Calculated properties

cubic AuS₈Ti₄ (F-43m, #216), gold-197 Mössbauer spectra by r²SCAN => nuclear quadrupole splitting of Au 0.00 mm/s